Simulation summary

[DFT (r2SCAN)] Ru2Co3Ni [Pm]: volume of the unit cell (Z = 2) = 141.7 Å³, volume per atom = 11.81 Å³
[DFT (r2SCAN)] LiTl [Pm-3m]: cell volume V (Z = 1) = 40.92 Å³
[DFT-PBEsol] cubic Laves phase ZrCr2: unit cell volume (Z = 8) = 349.9 Å³
[DFT (r2SCAN)] CoTeS [Pmn21]: unit cell volume = 109.5 Å³, number of atoms in the cell = 6, volume per atom = 18.25 Å³
[DFT (r2SCAN)] PdPt3Pb4 [P-62m]: unit-cell volume (24 atoms) = 553.4 Å³, volume per atom = 23.06 Å³
[SCAN] InGaAlP3 [P3m1]: unit cell volume = 131.7 Å³, number of atoms in the cell = 6
[r2SCAN+U] Rb4NpO5 [I4]: cell volume V = 413.8 Å³, number of formula units Z = 2
[DFT-PBEsol] ordered CsAg2Cl2I0.5Br0.5 [Pm]: unit cell volume = 372.5 Å³, number of atoms in the cell = 12
[PET-OMAD-S (machine-learned potential)] ordered Hf0.5Zr0.5O2 [P-4m2]: cell volume (6 atoms) = 65.86 Å³, volume per atom = 10.98 Å³
[DFT-PBE] LiBaLaTe3 [Cmcm]: cell volume (Z = 4) = 845.3 Å³
[DFT (r2SCAN)] LaY3O6 [R3]: volume of the conventional unit cell (hexagonal axes) = 456.0 Å³, number of atoms in the cell = 30
[DFT (r2SCAN)] KAuBr2 [R-3m]: unit cell volume (hexagonal axes, 12 atoms) = 531.8 Å³, volume per atom = 44.32 Å³
[DFT-PBEsol] Zr2Ni [I4/mcm]: unit-cell volume (Z = 4) = 212.2 Å³
[DFT (r2SCAN)] CuInSn [F-43m]: unit cell volume = 256.2 Å³, number of atoms in the cell = 12
[sX-LDA] SrMgTl2 [Fm-3m]: unit-cell volume (Z = 4) = 440.8 Å³, volume per atom = 27.55 Å³
[SevenNet-l3i5 (machine-learned potential)] ScPb2NbO6 [P4/mmm]: unit cell volume = 139.3 Å³, number of atoms in the cell = 10, volume per atom = 13.93 Å³
[MACE-MPA-0 (machine-learned potential)] Ba2AuAs [R3m]: cell volume V (hexagonal axes, 12 atoms) = 465.4 Å³, volume per atom = 38.79 Å³
[hybrid DFT (HSE06)] ordered GeS0.2Se0.4Te0.4 [R3m]: volume of the unit cell (hexagonal axes, 30 atoms) = 732.1 Å³, volume per atom = 24.40 Å³
[DFT (r2SCAN)] Sc5AgAu4 [P4/mmm]: unit cell volume = 194.9 Å³, number of atoms in the cell = 10
[DFT (r2SCAN)] cristobalite-type boron arsenate [I-4]: unit cell volume = 137.9 Å³, number of atoms in the cell = 12, volume per atom = 11.49 Å³
[DFT (r2SCAN)] EuTiTaO6 [P312]: cell volume = 115.5 Å³, number of formula units Z = 1
[DFT-PBE] NaTl-type LiCd: cell volume V (16 atoms) = 300.8 Å³, volume per atom = 18.80 Å³
[DFT (r2SCAN)] ErRh2B2C [I4/mmm]: volume of the conventional unit cell (Z = 2) = 145.2 Å³
[DFT-PBEsol] Ni3Sn-type ZrNi3: conventional cell volume (Z = 2) = 101.0 Å³
[PET-MAD-S 1.6+D3(BJ) (machine-learned potential)] Mg2STe [I-42d]: cell volume V = 434.5 Å³, number of formula units Z = 4
[DFT-PBEsol] In4Al4N2As5P [Cm]: volume of the unit cell (Z = 2) = 681.5 Å³, volume per atom = 21.30 Å³
[r2SCAN+rVV10] LiMoCl4 [P2/c]: conventional cell volume (Z = 2) = 251.8 Å³
[PET-OMat-S (machine-learned potential)] V4GaSnC2 [P-6m2]: unit cell volume (8 atoms) = 102.3 Å³, volume per atom = 12.79 Å³
[PBE0] In4Al4P3As5 [Cm]: unit cell volume (32 atoms) = 781.5 Å³
[PBEsol+D3(BJ)] Hg3S2Te [P63mc]: unit cell volume = 336.0 Å³, number of atoms in the cell = 12
[DFT (r2SCAN)] In2Sc3AlN6 [Pm]: volume of the conventional unit cell = 136.5 Å³, number of atoms in the cell = 12
[DFT (r2SCAN)] Sr2Au6Ga3 [R-3c]: unit cell volume (hexagonal axes, Z = 6) = 1366 Å³